In experiments on LiNbO3 (R3c), the linear thermal expansion coefficient is 11.1 10⁻⁶/K (polycrystal, 293 K), the heat capacity is 93 J/(mol K) (hexagonal, single crystal) and the standard entropy is 85.4 J/(mol K) (hexagonal, 298 K).
Q: What does PBEsol give for rhombohedral LiNbO3 [R3c, No. 161]?
A: The lowest Γ-point phonon frequency excluding acoustic modes (imaginary reported as negative) is 149.1 cm^-1, the average linear CTE at room temperature is 11.97 10⁻⁶/K, the overall Grueneisen parameter (T = 300 K) is 1.379, the heat capacity Cp at room temperature is 96.60 J/(mol K) and the entropy at 298.15 K is 87.35 J/(mol K).

Q: What does PET-OMAD-S (machine-learned potential) give for Cr3Si-type V3Pt?
A: The lowest Γ-point phonon frequency excluding acoustic modes (imaginary reported as negative) is 111.3 cm^-1, the average linear CTE at room temperature is 7.525 10⁻⁶/K, the overall Grueneisen parameter (T = 300 K) is 1.748, the heat capacity Cp at room temperature is 93.36 J/(mol K) and the entropy at 298.15 K is 115.52 J/(mol K).

Q: What does a learned potential, harmonic, at constant volume, on a structure that the potential relaxed and DFT didn't give for ZrSeO3F2 [Pnma]?
A: The harmonic vibrational heat capacity at T = 298 K using a machine-learning force field (MLFF) is 133.7 J/(mol K).

Q: What does self-consistent phonons (a learned potential corrected by r²SCAN, on DFT's structure as the potential relaxed it when warm) give for BeAl2SnAs4 [I-4] (temperature: 300)?
A: The vibrational free energy at room temperature from SCPH with an r2SCAN-corrected potential is 1.2 meV/atom, the SCPH vibrational entropy S_vib at room temperature (r2SCAN-corrected potential) is 222.4 J/(mol K) and the temperature above which the structure is dynamically stable by SCPH with a machine-learning potential corrected to r2SCAN is 0.0 K.